Calculated properties

At the PET-OMAD-S (machine-learned potential) level, NaCs₅Se₃ (P-62m) shows a unit cell volume of 394.3 Å³ and a number of atoms in the cell of 9.

At the PET-OMat-S (machine-learned potential) level, Ni₄GeSi₃ (R3) shows a conventional cell volume (hexagonal axes) of 284.9 Å³ and a number of formula units Z of 3.

According to MACE-MPA-0 (machine-learned potential), SrIr2SiGe (I4mm) has a cell volume (Z = 2) of 190.1 Å³.

According to LDA, Sc5GaN6 (P-6m2) has a unit cell volume (Z = 1) of 149.2 Å³.

According to r2SCAN, CsCl-type rubidium iodide (Pm-3m) has a unit cell volume of 86.99 Å³, a number of formula units Z of 1 and a volume per atom of 43.49 Å³.

According to MACE-MPA-0 (a learned potential that was trained on PBE), at its own relaxed structure and not DFT's, cubic zirconium monocarbide has a conventional cell volume of 105.8 Å³ and a number of formula units Z of 4.

At the MACE-MPA-0 (machine-learned potential) level, ZnHgTe₂ (R3m) shows a unit-cell volume (hexagonal axes, 24 atoms) of 799.3 Å³.

According to HSE06+D3, GaMg₂CuTe₄ (I-42m) has a cell volume (16 atoms) of 465.6 Å³.

At the r2SCAN level, B1 silver(I) chloride shows a unit-cell volume (8 atoms) of 170.5 Å³.

According to PBEsol, Sc4Sb2AsP (P-3m1) has a unit cell volume of 173.2 Å³ and a number of formula units Z of 1.

At the PET-OMAD-S (machine-learned potential) level, wurtzite AlSb (P63mc) shows a cell volume V of 116.5 Å³, a number of atoms in the cell of 4 and a volume per atom of 29.11 Å³.

At the BEEF-vdW level, SnPbZnMgS₄ (P2/m) shows a conventional cell volume of 175.9 Å³ and a number of atoms in the cell of 8.

At the r2SCAN level, MoHfSb₄ (Cm) shows a unit-cell volume of 277.3 Å³, a number of formula units Z of 2 and a volume per atom of 23.11 Å³.

According to r2SCAN+U, Fe₂CaSrO₅ (C2) has a unit-cell volume (Z = 4) of 468.0 Å³.

At the r2SCAN level, Ti₁₁Ba₄O₂₆ (P1) shows a conventional cell volume (41 atoms) of 537.9 Å³ and a volume per atom of 13.12 Å³.

At the r2SCAN level, MnPrGe (P4/nmm) shows a unit cell volume (6 atoms) of 132.7 Å³.

According to MS-B86bl, chalcopyrite copper gallium selenide has a unit cell volume of 355.6 Å³ and a number of atoms in the cell of 16.

According to PBE, lautite (CuAsS) has a cell volume of 238.8 Å³ and a number of formula units Z of 4.

According to r2SCAN, PrAuO3 (R-3c) has a unit-cell volume (hexagonal axes, 30 atoms) of 407.5 Å³.

According to vdW-DF2, YZr2Pt2Rh (I4mm) has a unit cell volume (24 atoms) of 503.6 Å³.

At the r2SCAN+U level, Mn₂MgCl₆ (P4₂/mnm) shows a unit cell volume of 407.5 Å³ and a number of formula units Z of 2.

At the PBEsol level, MgSeS (Cm) (remark: doubtful: it relaxed to a cell whose proportions differ from the given one's by over 8%) shows a volume of the unit cell of 134.1 Å³ and a number of formula units Z of 2.

At the r2SCAN level, GaIn₉Mg₂ (P4/mmm) shows a unit-cell volume of 291.6 Å³ and a number of formula units Z of 1.

At the r2SCAN level, LiNi (Pm-3m) shows a volume of the unit cell (2 atoms) of 21.54 Å³.

At the r2SCAN+D3(BJ) level, BiRhCl6 (C2) shows a unit cell volume (16 atoms) of 426.4 Å³.

At the r2SCAN level, Ti3Au4 (I4/mmm) shows a unit cell volume (Z = 2) of 235.8 Å³.

According to PBEsol, Cs2MoF6 (P-3m1) has a volume of the conventional unit cell (Z = 1) of 167.4 Å³.

According to r2SCAN, WSb2O6 (Pc) has a unit cell volume (Z = 2) of 256.9 Å³.

According to r2SCAN, Ru₃WGe₄ (R3) has a unit cell volume (hexagonal axes) of 350.5 Å³ and a number of formula units Z of 3.

At the PBE level, tetragonal BTO (P4mm) shows a volume of the conventional unit cell (Z = 1) of 67.20 Å³.

According to HSEsol, YTlP₂Se₆ (P2₁) has a cell volume (20 atoms) of 513.2 Å³.

According to LDA, Zn₂Si₂P₃Sb (C2) has a unit cell volume (16 atoms) of 324.1 Å³.